Calculated properties

Formula	Space group	Functional	Shifted CNL position E_CNL − E_V [eV]
BaCdPF	No. 129	derived from HSE06 and from an estimate of the branch point (r2SCAN+rVV10)	0.284